Calculated properties

Crystal & Space group & Theory & Result \\
\hline
Ta$_{4}$FeRh & P4/mcc, #124 & DFT (r2SCAN) & elastic tensor component C$_{11}$ 309 GPa; elastic tensor component C$_{12}$ 186 GPa; elastic tensor component C$_{13}$ 159 GPa; elastic tensor component C$_{33}$ 387 GPa; elastic tensor component C$_{44}$ 62.2 GPa; elastic tensor component C$_{66}$ 54.6 GPa \\
AlNS$_{2}$Cl$_{6}$ & P2$_{1}$/m, #11 & hybrid DFT (HSE06) & theoretical energy band gap 2.83 eV \\